We ran r²SCAN on AuRh2Nb (space group P4/mmm) and found that its abs. cross section per particle volume (small sphere in water, 400–700 nm) is 6.4 μm²/μm³ and its abs. cross section per particle volume (small sphere in water, 700–1350 nm) is 2.2 μm²/μm³.
When the 189Os Mössbauer spectrum of Eu2Os2Si2B (space group C2/m) is calculated with r²SCAN, the Os Mössbauer isomer shift with respect to the ¹⁸⁹Ir source is -0.55 mm/s.
When Gd3NSe3 (space group Pnma) is calculated with HSE06, the theoretical Eg is 1.9 eV.
We ran r²SCAN on RbGdW2O8 (space group C2/c) and found that its one-dimensional rms displacement of Rb atoms at 0 K is 0.046 angstrom, its one-dimensional rms displacement of Gd atoms at 0 K is 0.031 angstrom, its one-dimensional rms displacement of W atoms at 0 K is 0.027 angstrom and its one-dimensional rms displacement of O atoms at 0 K is 0.057 angstrom.